Within AM05, Sc3RhCu2Al3 (P-62m) is found to have a unit cell volume of 149.1 Å³ and a number of atoms in the cell of 9.
Within PET-OMat-S (machine-learned potential), monoclinic Ca1 Cr1 Mo1 O6 (Cm, no. 8) is found to have a unit cell volume of 281.3 Å³ and a number of atoms in the cell of 18.
Within r²SCAN, orthorhombic La1 Nb1 Sn2 (Cmcm, no. 63) is found to have a unit cell volume of 873.0 Å³ and a number of formula units Z of 8.
Within MACE-MPA-0 (machine-learned potential), rhombohedral Mo1 Nb2 Ta1 W4 (R-3m, no. 166) is found to have a unit-cell volume (hexagonal axes) of 402.3 Å³ and a number of formula units Z of 3.
trigonal silver(I) telluride (Ag$_2$Te) (P-3m1, no. 164) was studied in r2SCAN+rVV10, where its cell volume (6 atoms) equals 141.2 Å³.
Within LAK, tetragonal Al4 As3 In1 N2 (I-4m2, no. 119) is found to have a unit-cell volume (20 atoms) of 363.2 Å³.
Within PW91, Ta2Cl (C2/m) is found to have a unit cell volume of 109.4 Å³ and a number of formula units Z of 2.
trigonal Mo1 Nb1 S2 Se2 (P3m1, no. 156) was studied in GFN1-xTB (tight binding), where its conventional cell volume equals 105.9 Å³, its number of formula units Z equals 1 and its volume per atom equals 17.65 Å³.
Within LDA, SnSiGe2 (P3m1) is found to have a cell volume (4 atoms) of 94.94 Å³ and a volume per atom of 23.74 Å³.
tetragonal stannic oxide (SnO$_2$) (P4$_2$/nmc, no. 137) was studied in r2SCAN+rVV10, where its conventional cell volume (6 atoms) equals 67.09 Å³.
cubic strontium nitrate (Sr(NO$_3$)$_2$) (Pa-3, no. 205) was studied in HSEsol, where its unit cell volume (Z = 4) equals 459.7 Å³ and its volume per atom equals 12.77 Å³.
rhombohedral rubidium dichloroiodide (RbICl$_2$) (R-3m, no. 166) was studied in SG4, where its cell volume (hexagonal axes) equals 404.3 Å³, its number of formula units Z equals 3 and its volume per atom equals 33.69 Å³.
SiGe (Imm2) was studied in PBE, where its unit-cell volume (12 atoms) equals 265.1 Å³ and its volume per atom equals 22.09 Å³.
Within r2SCAN+rVV10, monoclinic Nb1 Pd2 Se5 Y1 (C2/m, no. 12) is found to have a unit cell volume (36 atoms) of 774.0 Å³ and a volume per atom of 21.50 Å³.
Within r2SCAN+D3(BJ), rhombohedral antimony triiodide (R-3, no. 148) is found to have a volume of the unit cell (hexagonal axes) of 999.2 Å³ and a number of atoms in the cell of 24.
Within r²SCAN, trigonal Li2 N2 Nb1 (P-3m1, no. 164) is found to have a unit cell volume of 46.40 Å³ and a number of formula units Z of 1.
NbSe2 (P63/mmc) was studied in r²SCAN, where its unit cell volume equals 153.5 Å³ and its number of atoms in the cell equals 6.
Within r2SCAN+SOC, cubic Ag1 Cu2 In1 (F-43m, no. 216) is found to have a volume of the unit cell of 247.0 Å³ and a number of atoms in the cell of 16.
Within PET-OMat-S (machine-learned potential), orthorhombic ordered GaP$_{0.375}$As$_{0.625}$ (Amm2, no. 38) is found to have a cell volume V of 725.0 Å³ and a number of atoms in the cell of 32.
Within vdW-DF2, CuZr2N (R3m) is found to have a unit cell volume (hexagonal axes) of 199.2 Å³ and a number of formula units Z of 3.
monoclinic K2 Ni2 S4 Sr1 (C2/m, no. 12) was studied in PBEsol, where its cell volume V equals 426.8 Å³ and its number of formula units Z equals 2.
wurtzite CdTe (P63mc) was studied in MACE-MPA-0 (machine-learned potential), where its unit cell volume (4 atoms) equals 147.4 Å³.
Within rSCAN, tetragonal C1 Si2 W2 Y1 (P4/mmm, no. 123) is found to have a cell volume of 93.10 Å³ and a number of formula units Z of 1.
Within PET-OMat-S (machine-learned potential), monoclinic Pb6 S1 Se5 (C2/m, no. 12) is found to have a volume of the unit cell of 708.7 Å³ and a number of formula units Z of 2.
tetragonal Co2 Mg1 Zr3 (P4/mmm, no. 123) was studied in r²SCAN, where its cell volume V equals 110.9 Å³ and its number of atoms in the cell equals 6.
orthorhombic N3 Ta2 V2 (Fmmm, no. 69) was studied in r²SCAN, where its unit-cell volume (28 atoms) equals 301.4 Å³.
Within PBE, orthorhombic N1 Ti1 Zr1 (Pmn2$_1$, no. 31) is found to have a cell volume V of 85.93 Å³ and a number of atoms in the cell of 6.
tetragonal Ba1 Br4 Pb1 (I4$_1$/amd, no. 141) was studied in r2SCAN+rVV10, where its unit cell volume (24 atoms) equals 839.5 Å³.
cubic Gd1 La6 Se8 (Fm-3m, no. 225) was studied in PET-OMat-S (machine-learned potential), where its cell volume equals 1797 Å³ and its number of formula units Z equals 4.
Within r²SCAN, orthorhombic Te1 Ti1 Zr1 (Pnma, no. 62) is found to have a cell volume (12 atoms) of 243.2 Å³ and a volume per atom of 20.27 Å³.
Within EAM (force field), Co2PtNi3 (Amm2) is found to have a conventional cell volume (12 atoms) of 136.6 Å³.
Within r2SCAN+rVV10, triclinic Ga2 Hf1 S6 Zn1 (P1, no. 1) is found to have a volume of the conventional unit cell of 1270 Å³ and a number of atoms in the cell of 60.